DFT results

| Compound | Symmetry | System | Theory | Remark | Result |
|---|---|---|---|---|---|
| tetragonal RhWV2 | P4/mmm | keeping the Ti2WRh lattice | PBEsol | doubtful | c-axis Drude plasma frequency 3.534 eV; ρλ product along [001] 12.09 10⁻¹⁶ Ω m² |
| tetragonal Co2AgTa | P4/mmm | - | r2SCAN | - | c-axis Drude plasma frequency 2.270 eV; ρ_0λ averaged over transport directions 39.53 10⁻¹⁶ Ω m²; ρλ figure of merit for basal-plane transport 36.40 10⁻¹⁶ Ω m²; ρλ product along [001] 47.76 10⁻¹⁶ Ω m² |